| Compound | Space group | Theory | Remark | Result |
|---|---|---|---|---|
| Zr2InN | P63/mmc | r²SCAN+rVV10 | - | cell volume V (Z = 2) 138.6 Å³ |
| FeTe3O7Cl | P21/c, #14 | r²SCAN+U+rVV10 | - | cell volume V (48 atoms) 798.7 Å³ |
| MgBe2Se3 | Cc, #9 | r²SCAN+rVV10 | - | cell volume V 474.0 Å³; number of formula units Z 4 |
| TlCuSbSe3 | P21/m | r²SCAN+rVV10 | - | cell volume V 308.4 Å³; number of formula units Z 2 |
| In4AlN5 | Imm2, #44 | HSE06 | - | cell volume V 286.2 Å³; number of formula units Z 2 |
| PdNiSi | P-62m | PET-OMat-S (machine-learned potential) | - | cell volume V (Z = 3) 114.6 Å³ |
| Ba2CaB2S6 | C2/m, #12 | GGA-PBEsol | - | cell volume V 513.4 Å³; number of formula units Z 2 |
| RbSc3O5 | R32, #155 | r²SCAN | - | cell volume V (hexagonal axes) 736.0 Å³; number of formula units Z 6; volume per atom 13.63 Å³ |
| ordered Hf0.5Ti0.5N | P-6m2, #187 | GGA-PBEsol | - | cell volume V 41.57 Å³; number of atoms in the cell 4 |
| ordered Ba0.75Ca0.25ZrO3 | P-42m, #111 | GGA-PBEsol | - | cell volume V 284.9 Å³; number of atoms in the cell 20; volume per atom 14.24 Å³ |
| Sn2CdTeS2 | Cmcm, #63 | r²SCAN+SOC | - | cell volume V 640.7 Å³; number of formula units Z 4; volume per atom 26.70 Å³ |
| LaBiO2Te | I4mm, #107 | r²SCAN | - | cell volume V 213.2 Å³; number of atoms in the cell 10; volume per atom 21.32 Å³ |
| A15 V3As | Pm-3n, #223 | r²SCAN+SOC | - | cell volume V (8 atoms) 104.1 Å³ |
| TiSe3 (titanium triselenide) | P21/m, #11 | r²SCAN+rVV10 | - | cell volume V (8 atoms) 174.0 Å³; volume per atom 21.75 Å³ |
| Au3Al | Immm, #71 | HISS | - | cell volume V 133.6 Å³; number of formula units Z 2; volume per atom 16.69 Å³ |
| MnCoZn4 | P4/mmm | SevenNet-l3i5 (machine-learned potential) | doubtful: it relaxed to a cell whose proportions differ from the given one's by over 8% | cell volume V 81.73 Å³; number of atoms in the cell 6; volume per atom 13.62 Å³ |
| RbNi4As2 | R-3m, #166 | r²SCAN | - | cell volume V (hexagonal axes, Z = 3) 360.6 Å³ |
| Co2ZnC | Fm-3m | MACE-MPA-0 (machine-learned potential) | - | cell volume V 160.6 Å³; number of atoms in the cell 16 |
| Li5CdCu4 | Cmmm, #65 | HSE06 | - | cell volume V (Z = 2) 296.9 Å³; volume per atom 14.84 Å³ |
| Ti5HfSb2 | P-4m2 | GGA-PBEsol | - | cell volume V 141.9 Å³; number of formula units Z 1 |
| Rb3SO4F | P-43m, #215 | r²SCAN | - | cell volume V (Z = 1) 178.4 Å³ |
| Mg3PAs | Cmme, #67 | r²SCAN | - | cell volume V 446.6 Å³; number of atoms in the cell 20; volume per atom 22.33 Å³ |
| ThPdAs | P63/mmc | r²SCAN | - | cell volume V (Z = 2) 129.7 Å³; volume per atom 21.62 Å³ |
| Rb2ZnGeSe4 | I-42m | r²SCAN+rVV10 | - | cell volume V (Z = 2) 440.6 Å³ |